{"formula": "LiGeAs", "sg": "R3m", "xc": "HSE06+D3", "unit cell volume (hexagonal axes, Z = 3) [Å³]": 167.5, "volume per atom [Å³]": 18.61}
{"formula": "In3CuSb2Se2", "sg": "P-4m2, tetragonal", "xc": "PET-OMAD-S (machine-learned potential)", "unit cell volume (Z = 1) [Å³]": 231.9}